We ran r²SCAN with HSE06 band edges on Vac(Ag) in Ag2InGaO4 [P-3m1, No. 164] (in equilibrium with the phases into which the crystal would decompose) and found that its formation energy (charge 0, Fermi level at VBM) is 2.28 eV and its formation energy (charge -1, Fermi level at VBM) is 2.39 eV.
When Vac(Ge) in Mg2GeSe4 [Pnma, No. 62] (in the growth that favours it most) is calculated with r²SCAN with HSE06 band edges (remark: further charges may be stable), the formation energy (charge +2, Fermi level at VBM) is 0.01 eV, the formation energy (charge +1, Fermi level at VBM) is 0.92 eV, the formation energy (charge 0, Fermi level at VBM) is 2.20 eV, the formation energy (charge -1, Fermi level at VBM) is 4.43 eV, the formation energy (charge -2, Fermi level at VBM) is 6.12 eV and the formation energy (charge -3, Fermi level at VBM) is 8.05 eV.
We ran r²SCAN with HSE06 band edges on interstitial Cr in β-Ga2O3 [C2/m] (in the growth that favours it most) (remark: further charges may be stable) and found that its formation energy (charge 0, Fermi level at VBM) is 5.40 eV.
We ran r²SCAN with HSE06 band edges on W(Ge) in Ge (germanium) (in the growth that favours it most) (remark: further charges may be stable) and found that its formation energy (charge 0, Fermi level at VBM) is 3.46 eV, its formation energy (charge -1, Fermi level at VBM) is 4.10 eV, its formation energy (charge -2, Fermi level at VBM) is 5.16 eV, its formation energy (charge -3, Fermi level at VBM) is 6.36 eV and its formation energy (charge -4, Fermi level at VBM) is 7.20 eV.
We ran r²SCAN with HSE06 band edges on N(P) in zuktamrurite (iron diphosphide) (in the growth that favours it most) and found that its formation energy (charge +1, Fermi level at VBM) is 2.20 eV, its formation energy (charge 0, Fermi level at VBM) is 2.90 eV and its formation energy (charge -2, Fermi level at VBM) is 6.11 eV.
When H(i) in Cs3Al2Sb3 [P2_1/m, No. 11] (in the growth that favours it most) is calculated with r²SCAN+rVV10 with HSE06 band edges, the formation energy (charge +1, Fermi level at VBM) is 0.62 eV and the formation energy (charge -1, Fermi level at VBM) is 2.05 eV.
We ran r²SCAN+rVV10 with HSE06 band edges on O(Te) in SbSiTe3 [R-3, No. 148] (in the growth that favours it most) and found that its formation energy (charge 0, Fermi level at VBM) is 2.38 eV, its formation energy (charge -1, Fermi level at VBM) is 3.06 eV and its formation energy (charge -2, Fermi level at VBM) is 4.03 eV.
We ran r²SCAN+rVV10 with HSE06 band edges on H(i) in MoSeS (molybdenum sulfide selenide) [P-3m1, No. 164] (in the growth that favours it most) (remark: further charges may be stable) and found that its formation energy (charge +1, Fermi level at VBM) is 1.21 eV and its formation energy (charge -1, Fermi level at VBM) is 3.39 eV.